Simulation summary

Zr3V3C in Fd-3m, No. 227, niobium dissolved at low concentration by DFT (r2SCAN) (remark: it replaces V) → ΔH_sol at saturation 0.16 eV, ΔV on adding the solute 2.7 Å³ per solute atom